Na2(N3)Cl [#166] | r²SCAN+rVV10 | conventional cell volume (hexagonal axes, Z = 3) 303.8 Å³ | volume per atom 16.88 Å³
Mg4SnGe3N8 [#1] | r²SCAN | conventional cell volume 196.2 Å³ | number of formula units Z 1